Computed values

Ga2AlN2Sb (space group #186), P = 1 GPa | HSE06+D3(BJ) | theoretical band gap 0.00 eV
YMo2SbO9 (space group C2/c), N on O's site, site 8f at 0.19 0.41 0.92, in the growth that favours it most | r2SCAN with HSE06 band edges | formation energy with Fermi level in mid gap 2.75 eV
Ra2AcRuO6 (space group #148) | r²SCAN | electron effective mass 1.10 electron masses
KPr(SO4)2 (space group P-1), at 300 K | r²SCAN | frequency below which heat is carried (50%) 46 cm-1 | frequency below which heat is carried (90%) 172 cm-1
LaTiSn (space group #129) | r²SCAN | quadrupole coupling size (Ti) 5.93 MHz | highest NQR line (Ti) 1.26 MHz | field gradient Vzz (Sn) 1.96 ×10²¹ V/m² | field gradient's asymmetry (Sn) 0.00
Hf4Mn3Cu (space group #47) | r²SCAN | nearest neighbours (Hf–Mn) 2.76 Å | nearest neighbours (Hf–Cu) 2.80 Å
FeNbO4 (space group #12), for T = 600 K | r2SCAN+U | lattice thermal conductivity (a) 4.0 W/(m K) | lattice thermal conductivity (b) 5.6 W/(m K) | lattice thermal conductivity (c) 3.8 W/(m K)
La2Pt4ZnGe3 (space group P-4m2) | r²SCAN | theoretical band gap with spin-orbit coupling 0.00 eV